rhombohedral K₉Na₃HgBe₅F₂₄ (space group R3), gap: G0W0 by the Bethe-Salpeter equation (on r2SCAN's bands) -> BSE binding energy of the lowest singlet exciton 3.568 eV, total oscillator strength of the lowest bright exciton 0.13 per nm³, lowest bright exciton oscillator strength for optimally polarised light 0.2 per nm³, exciton singlet–triplet splitting 903.3 meV